Computed values

chalcopyrite CuBSe2 in I-42d, holes / PBEsol on HSE06 bands with spin–orbit coupling / multivalley density of states effective mass (300 K): 0.57 m_e / effective density of states N_eff at 300 K: 1.1 ×10¹⁹ per cm³ / S (model, 1e18 cm⁻³, 300 K): 360 μV/K / modeled maximum power factor at 300 K: 30 μW/(cm K²) / high-frequency dielectric constant ε∞: 8.40 / static relative permittivity: 9.3
orthorhombic MgSiN₂ in Pna2₁, No. 33, hole transport / PBEsol on HSE06 bands / multivalley density of states effective mass (300 K): 3.0 m_e / effective density of states N_eff at 300 K: 13 ×10¹⁹ per cm³ / S (model, 1e18 cm⁻³, 300 K): 590 μV/K / modeled maximum power factor at 300 K: 14 μW/(cm K²) / high-frequency dielectric constant ε∞: 3.90 / static relative permittivity: 8.3